HSE gives F migration by the interstitial mechanism in TiO2 (rutile, charge -1) (remark: In r2SCAN a form with the displaced host atom further from the guest, or the host further rearranged, lies up to 0.2 eV below the lowest compact form; this method missed its lab check) a barrier height for migration in the [0 0 1] direction of 0.29 eV.